1. Pd5SnGe (space group P4/mmm), neutral Pd-on-Sn antisite, 28-atom cell, from the pure elements: r2SCAN+rVV10 (remark: doubtful: it includes the strain energy of another functional's geometry) E_form 2.16 eV
2. Hf2IrTa (space group P4/mmm), neutral tantalum-on-iridium antisite (Ta_Ir), 32 atoms per supercell, pure elements as reference: MACE-MPA-0 (machine-learned potential) E_form 2.54 eV
3. BaAl2As2 (space group P21/c), neutral As vacancy, site 4e at 0.29 0.12 0.96, As-rich: r2SCAN+rVV10 E_form 3.23 eV
4. Mg14SnY (space group P-6m2), neutral magnesium vacancy (V_Mg) (next to 10 Mg and 2 Sn), 32 atoms per supercell, pure elements as reference: TPSS (remark: doubtful: it includes the strain energy of another functional's geometry) E_form 0.91 eV
5. cubic perovskite CsF3Fe, neutral interstitial hydrogen atom (H_i), 35 atoms per supercell, pure elements as reference: r2SCAN+rVV10 (remark: doubtful: it includes the strain energy of another functional's geometry) E_form 2.42 eV
6. lead barysilite (O7Pb3Si2), neutral oxygen vacancy (V_O), O-rich: r2SCAN E_form 4.86 eV
7. Ca3Cu2Mg2P4 (space group P-3m1), neutral copper vacancy (V_Cu), 33 atoms per supercell, pure elements as reference: r2SCAN E_form 0.56 eV
8. Ag2CuPO4 (space group P1), neutral O vacancy, O-rich: r2SCAN E_form 3.11 eV
9. C2N2PbS2 (space group C2/c), neutral nitrogen vacancy (V_N), 28 atoms per supercell, pure elements as reference: r2SCAN E_form 2.87 eV
10. Sc3InO (space group Pm-3m), neutral In vacancy, 35-atom cell, from the pure elements: MACE-MPA-0 (machine-learned potential) E_form 3.27 eV
11. Co4Ir2TaTi (space group Pmm2), neutral cobalt-on-titanium antisite (Co_Ti), 32 atoms per supercell, pure elements as reference: r2SCAN (remark: doubtful) E_form 1.31 eV
12. GeHf2Sb (space group P63/mmc), neutral germanium vacancy (V_Ge), 32 atoms per supercell, pure elements as reference: TM (remark: doubtful: it includes the strain energy of another functional's geometry) E_form 3.70 eV
13. C3Hf5N3Ti (space group P3m1), neutral nitrogen vacancy (V_N) (site 3 of 3), 36 atoms per supercell, pure elements as reference: HSE06 (remark: doubtful: it includes the strain energy of another functional's geometry) E_form 3.26 eV
14. beta-H3KSi, neutral hydrogen interstitial (H_i), 40 atoms per supercell, pure elements as reference: PBEsol E_form 0.80 eV
15. Ag2Se3SnTeZn (space group Cm), neutral zinc vacancy (V_Zn), Zn-rich: r2SCAN+rVV10 E_form 2.01 eV
16. AgBi4Pd3Sr2 (space group P-4m2), neutral palladium vacancy (V_Pd) (5-fold site), 30 atoms per supercell, pure elements as reference: PBEsol E_form 0.59 eV